{"compound": "MoMnGe", "space_group": "#139", "method": "r2SCAN meta-GGA", "reflectance (450 nm) [%]": 46, "reflectance (550 nm) [%]": 49, "reflectance (633 nm) [%]": 47, "reflectance (650 nm) [%]": 48}
{"compound": "Nb2Pd8Pt", "space_group": "C2/m", "method": "r2SCAN meta-GGA", "states at the Fermi level per eV per atom of its element (Nb 4d)": 1.12, "states at the Fermi level per eV per atom of its element (Pd 4d)": 0.37, "states at the Fermi level per eV per atom of its element (Pt 5d)": 0.42}